| Compound | Space group | Method | Superconducting transition temperature for μ* = 0.10 without 4f moments [K] | Superconducting transition temperature for μ* = 0.16 without 4f moments [K] |
|---|---|---|---|---|
| orthorhombic Er₃Cu₄Si₄ | Immm, #71 | r²SCAN | 0.00 | 0.00 |
| orthorhombic NdZn₃ | Pnma, #62 | r²SCAN | 3.4 | 1.7 |
| orthorhombic PrNiGa₂ | Cmmm, #65 | r²SCAN | 3.5 | 1.6 |
| hexagonal TbRu₃B₂ | P6/mmm, #191 | r²SCAN | 4.5 | 2.2 |